Computed values

Crystal  Symmetry  Theory  Result
TaW2  Fmmm, orthorhombic  r2SCAN+rVV10  volume of the unit cell (12 atoms) 196.1 Å³; volume per atom 16.34 Å³
Mg3MnO4  Pmmm  MACE-MPA-0 (machine-learned potential)  unit cell volume 82.07 Å³; number of formula units Z 1